Computed values

Within DFT (r2SCAN), Pd6ZnSb2 (P-62m, no. 189) is found to have an incompressibility of 137 GPa.

NaMn2Sb3O6 (C2/m, no. 12) was studied in hybrid DFT (HSE06), where its largest sphere-integrated Mn moment magnitude equals 4.21 μB.